First-principles data

| Formula | Symmetry | Functional | r2SCAN-calculated gap in the absence of spin-orbit effects [eV] |
|---|---|---|---|
| C22H28Br2N4O2PtS2 | P-1, No. 2 | r2SCAN | 2.40 |